Calculated properties

LaCu3Fe4O12 (space group Im-3) | Meep, on r2SCAN | polarization extinction ratio (PER) of the wire grid at 193 nm: 12.4 dB | WGP transmittance at 193 nm: 37 %